Simulation summary

KMoOsO6 (space group P312) was studied in GGA-PBEsol (remark: doubtful), where its unit cell volume equals 139.1 Å³, its number of atoms in the cell equals 9 and its volume per atom equals 15.45 Å³.